Calculated properties

| Compound | Space group | Case | experiment | Method | Remark | Result |
|---|---|---|---|---|---|---|
| rhombohedral CrCaBr6 | R-3 | - | - | DFT-LDA | - | formation energy -1.50 eV/atom |
| triclinic CTeO5 | P-1 | - | - | r2SCAN+rVV10 | - | volume 12.6 Å³/atom |
| hexagonal Zn6AgPt | P-6m2 | - | - | r²SCAN | - | nearest neighbours (Zn–Zn) 2.71 Å; nearest neighbours (Ag–Zn) 2.72 Å; nearest neighbours (Pt–Zn) 2.72 Å |
| orthorhombic AlRh3Fe2 | Cmmm | - | - | r²SCAN | - | mean Bader charge (Fe) 0.68 e; mean Bader charge (Rh) -1.13 e; mean Bader charge (Al) 2.02 e |
| WMoSe4 | P-6m2 | - | - | r2SCAN and r2SCAN+rVV10 | signs depend on the cell's orientation | Pockels coefficient (r22) 0.19 pm/V |
| Ca3CoScO6 | R-3c | - | - | r2SCAN+U | - | rms displacement at 298 K (Ca, c) 0.071 Å; rms displacement at 298 K (Ca, perpendicular to c) 0.072 Å; rms displacement at 298 K (Co, c) 0.049 Å; rms displacement at 298 K (Co, perpendicular to c) 0.054 Å; rms displacement at 298 K (Sc, c) 0.055 Å; rms displacement at 298 K (Sc, perpendicular to c) 0.062 Å |
| BaGa(BO3)F2 | P63/m | Er on Ba's site | - | r2SCAN with HSE06 band edges | - | emission width at 300 K (hole capture at charge 0) 0.97 eV |
| rhombohedral PtSe2 | R-3m | conduction-band electrons | - | r2SCAN + spin-orbit coupling | The undoped crystal's own electrons and holes change the coefficient by 10 μV/K or more up to 10¹⁹ per cm³ at 600 K and up to 10²⁰ at 900 K, and the second set's often at heavier doping and lower temperature too. Those values hang on the gap, and on giving electrons and holes the same relaxation time. r2SCAN usually makes a gap too narrow. HSE06 gives these bands a gap of 0.76 eV | highest power factor over relaxation time (300 K) 29 ×10¹⁰ W/(m K² s); highest power factor over relaxation time (600 K) 81 ×10¹⁰ W/(m K² s); highest power factor over relaxation time (900 K) 140 ×10¹⁰ W/(m K² s) |
| Ag2HgGeF8 | P2/m | - | - | r²SCAN | - | energy above hull 25 meV/atom; cohesive energy 3.34 eV/atom; density 5.79 g/cm³; formation energy with spin-orbit coupling -1.913 eV/atom |
| ScAlO3(100)/AlAs(110) heterointerface | - | - | - | r2SCAN+rVV10 with HSE06 band edges | - | valence offset (film less substrate) -3.37 eV; conduction offset (film less substrate) 1.19 eV |
| orthorhombic In2PtTi | Cmcm | - | - | r²SCAN | - | volume 19.7 Å³/atom |
| rhombohedral SnGaPdSr | R3m | - | - | r²SCAN | - | width of hyperbolic range 0.00 eV; mean interband ε2 from 800 to 2500 nm 19 |
| trigonal TiNpBaO6 | P-31c | - | - | r2SCAN+U | - | site moments (Np) 1.05 μB; site moments (O) -0.05 μB |
| tetragonal Ga2PtZr2 | P4/mbm | - | - | r²SCAN | - | states at Fermi level with spin-orbit coupling 0.30 per eV per atom |
| orthorhombic LaP3O9 | C2221 | - | LaP3O9 (amorphous): refractive index 1.6 (at 546.1 nm) | r²SCAN | - | electronic permittivity 2.65; ionic permittivity 4.60; refractive index 1.63; birefringence 0.054; reflectance below the gap 0.057; electronic polarisability 15.5 Å³ per formula unit |
| cubic ZnCoSc2 | Fm-3m | - | - | r²SCAN | - | interband ε2 (0.5 eV) 45; interband ε2 (0.75 eV) 23; interband ε2 (1 eV) 15; interband ε2 (1.25 eV) 12; interband ε2 (1.5 eV) 8.7; interband ε2 (2 eV) 18 |
| rutile-type ZrO2 | P42/mnm | - | ZrO2 (cubic, Fm-3m): thermal conductivity 2 W/(m K) (ceramic); ZrO2 (phase not stated): thermal conductivity 0.0195 W/(cm K) (ceramic, 298 K) | r²SCAN | - | lowest optical phonon at the zone centre (negative if imaginary) 119.8 cm⁻¹; mean lattice thermal conductivity at 300 K 18.28 W/(m K); lattice thermal conductivity across the c axis at 300 K 16.15 W/(m K); lattice thermal conductivity along the c axis at 300 K 22.53 W/(m K); mean lattice thermal conductivity at 300 K with a single isotope of each element 18.54 W/(m K) |
| cubic MgS2 | Pa-3 | (001) in-plane biaxial strain of -2% | - | G0W0+BSE | - | binding energy of the lowest direct exciton 0.525 eV; refractive index at 589 nm with excitons 2.344 |
| orthorhombic Bi5InLa2 | Cmmm | - | - | r2SCAN+rVV10 | - | bulk modulus 57 GPa |
| Y2Sn3Sb | I41/amd | - | - | r²SCAN | - | plasma frequency 3.48 eV; rms Fermi velocity 5.81 ×10⁵ m/s; resistivity times mean free path 25.7 ×10⁻¹⁶ Ω m²; lowest plasma frequency 2.64 eV; highest plasma frequency 3.84 eV; resistivity times mean free path along best axis 21.9 ×10⁻¹⁶ Ω m² |
| CdSiP2 | I-42d | holes | - | r2SCAN + spin-orbit coupling | - | highest power factor over relaxation time (300 K) 29 ×10¹⁰ W/(m K² s); highest power factor over relaxation time (600 K) 58 ×10¹⁰ W/(m K² s); highest power factor over relaxation time (900 K) 71 ×10¹⁰ W/(m K² s) |
| D03 GaFe3 | Fm-3m | - | - | r²SCAN | - | net magnetic moment 1.92 μB/atom |
| K2NiBr2Cl4 | I4/mmm | - | - | r2SCAN+U+rVV10 | - | energy above hull 148 meV/atom; density 3.23 g/cm³ |
| cubic TiZrBa2O6(2 1 0) surface | Fm-3m | half a plane of Ba2O2 termination above ZrTiO4 | - | r²SCAN | - | calculated gap at face 2.62 eV |
| orthorhombic GaGeAt | Cmcm | - | - | r2SCAN+rVV10 | - | quadrupole coupling size (Ge) 15.6 MHz; highest NQR line (Ge) 2.56 MHz; field gradient Vzz (At) -105 ×10²¹ V/m²; field gradient's asymmetry (At) 0.13 |
| monoclinic Al3Ga2Ba2 | C2/m | - | - | r²SCAN | - | volume 27.9 Å³/atom |
| C18H18ClNO | P-1 | - | - | r2SCAN+rVV10 shifted to the HSE06 gap | - | onset of direct absorption at 1 per μm 3.89 eV; calculated onset above band gap 0.05 eV; onset of direct absorption at 10 per μm 3.95 eV; direct absorption at 589 nm 0.00 per μm; efficiency of an ideal solar cell 0.5 μm thick by direct absorption 0.1 % |
| tetragonal PdNiGe | P4/nmm | dilute S impurity | - | r²SCAN | it replaces Ge; with a chemical potential of -1.06 eV for the replaced atom | heat of solution from its element -0.12 eV |
| tetragonal NiMoTi2 | P4/mmm | - | - | r²SCAN | - | volume 14.6 Å³/atom |
| La2SbS5Br | Pnma | - | - | r²SCAN | - | density 4.77 g/cm³ |
| zinc-blende Si0.5Ge0.5 | - | As atom occupying a Si lattice site next to a Si vacancy (As_{Si}–V_{Si}), ordered alloy structure | - | HSE | As_Si–v_Si(-2) can rearrange into a lower defect | net spin moment (charge -2) 1 μB |
| SrMgCu4 | F-43m | (331) surface | - | r²SCAN | - | surface energy 0.90 J/m2 |